First-principles data

compound, space group, method, result
orthorhombic Cu₂SiS₃, Imm2, r2SCAN, mean Bader basin volume (Cu) 13.3 Å³; mean Bader basin volume (Si) 6.7 Å³; mean Bader basin volume (S) 23.8 Å³
monoclinic Bi₂Ga₂Au₃, C2/m, r2SCAN, mean Bader basin volume (Au) 24.8 Å³; mean Bader basin volume (Ga) 15.8 Å³; mean Bader basin volume (Bi) 31.6 Å³
orthorhombic Y₄LaS₅, Immm, r2SCAN, mean Bader basin volume (La) 21.6 Å³; mean Bader basin volume (Y) 15.6 Å³; mean Bader basin volume (S) 27.2 Å³
rhombohedral CuCo₃Mg₂, R-3m, r2SCAN, mean Bader basin volume (Mg) 5.8 Å³; mean Bader basin volume (Co) 17.3 Å³; mean Bader basin volume (Cu) 17.3 Å³
orthorhombic ordered NbSeI₀.₅Br₀.₅, Imm2, r2SCAN+rVV10, mean Bader basin volume (Nb) 14.7 Å³; mean Bader basin volume (Se) 27.5 Å³; mean Bader basin volume (I) 35.7 Å³; mean Bader basin volume (Br) 29.8 Å³
orthorhombic Ir₃Ni₃Ti₂, Pmmm, r2SCAN, mean Bader basin volume (Ti) 8.5 Å³; mean Bader basin volume (Ni) 11.4 Å³; mean Bader basin volume (Ir) 17.5 Å³
SrMgPd, Pnma, r2SCAN, mean Bader basin volume (Sr) 20.8 Å³; mean Bader basin volume (Mg) 10.6 Å³; mean Bader basin volume (Pd) 43.5 Å³
tetragonal AlGaAu₂Sr, P4/nmm, r2SCAN, mean Bader basin volume (Sr) 18.8 Å³; mean Bader basin volume (Au) 30.4 Å³; mean Bader basin volume (Ga) 16.9 Å³; mean Bader basin volume (Al) 10.1 Å³
Ca2YAgTe4, P2/m, r2SCAN+rVV10, mean Bader basin volume (Ag) 21.4 Å³; mean Bader basin volume (Ca) 14.7 Å³; mean Bader basin volume (Y) 16.5 Å³; mean Bader basin volume (Te) 43.9 Å³
trigonal MnCaCs₂I₆, P-3m1, r2SCAN+U+rVV10, mean Bader basin volume (Cs) 42.7 Å³; mean Bader basin volume (Ca) 13.8 Å³; mean Bader basin volume (Mn) 13.6 Å³; mean Bader basin volume (I) 51.3 Å³
triclinic Mn₃Li₂SbO₈, P-1, r2SCAN+U, mean Bader basin volume (Li) 3.4 Å³; mean Bader basin volume (Mn) 8.1 Å³; mean Bader basin volume (Sb) 8.9 Å³; mean Bader basin volume (O) 14.3 Å³
FrRbTiSe3, C2/m, r2SCAN+rVV10, mean Bader basin volume (Fr) 44.9 Å³; mean Bader basin volume (Rb) 29.7 Å³; mean Bader basin volume (Ti) 11.2 Å³; mean Bader basin volume (Se) 44.3 Å³